DFT results

| crystal | symmetry | method | remark | net magnetic moment [μB per formula unit] |
|---|---|---|---|---|
| tetragonal LiSmSb2 | I4/mmm, tetragonal | r2SCAN | 4f moments left out | 0.00 |
| AgCo4MnSe8 | F-43m | sX-LDA | another spin order may be lower | 4.00 |
| orthorhombic manganese(II) telluride (MnTe) | Cmcm, orthorhombic | rVV10 | - | 0.00 |
| hexagonal ZrRu6P4 | P-6m2, hexagonal | PBEsol | - | 0.00 |
| CuNbO3F | P-1 | r2SCAN | - | 0.00 |
| orthorhombic Ca2Al6O11 | Pnnm, orthorhombic | PBE0 | - | 0.00 |
| cubic magnesium orthogermanate (Mg2GeO4) | Fd-3m, cubic | HSE06 | - | 0.00 |
| rhombohedral B5CN4 | R3m, rhombohedral | r2SCAN | - | 0.00 |